First-principles data

G0W0 from r2SCAN gives Cs2PdSe8 (space group I4_1/acd) (on the r2SCAN+rVV10 structure) a calculated E_gap of 2.20 eV.

r²SCAN gives PbLaPSe (space group R3m) a calculated E_gap of 1.14 eV.

BLYP predicts that TiCu4 (space group I4/m) (+4.5% biaxial strain in the (001) plane) has a calculated E_gap of 0.00 eV.

HSE06 predicts that C8H6Cl2Cu2N4 (space group P21/c) has a calculated E_gap of 1.71 eV.